[HSE06, changed by as much as spin-orbit coupling changes PBE's] Hg4SeS3 (Pm), gap: HSE06, wavelength: 589, thickness: 500: calculated band gap in the presence of spin-orbit coupling = 2.13 eV
[derived from HSE06 and from r²SCAN's bands fitted to HSE06's (with spin-orbit coupling)] BiAlBr₆ (R3), temperature: 300, bands: hse06, carriers: holes, doping: 19: calculated band gap in the presence of spin-orbit coupling = 2.98 eV
[HSE06, changed by as much as spin-orbit coupling changes PBE's] IrTe₆Cl₃ (R-3c), gap: HSE06, wavelength: 589, thickness: 500: calculated band gap in the presence of spin-orbit coupling = 1.36 eV
[r²SCAN's bands with HSE06's correction to the gap (with spin-orbit coupling)] KNa2Cu3P2 (R-3m), temperature: 300, carriers: electrons, doping: 19: calculated band gap in the presence of spin-orbit coupling = 1.27 eV